First-principles data

- V4CSe5 [C2/m]: DFT (r2SCAN) conventional cell volume 358.4 Å³, number of atoms in the cell 20, volume per atom 17.92 Å³